Simulation summary

PET-OMAD-S (machine-learned potential) gives tetragonal AlBP$_2$ (P$\bar{4}$m2) (remark: doubtful: the cell and its end members may not have kept one structure) an energy of mixing from BP and AlP in the F-43m structure of 247.5 meV/atom.
WC gives cubic Al$_3$BP$_4$ (P$\bar{4}$3m) an energy of mixing from BP and AlP in the F-43m structure of 159.3 meV/atom.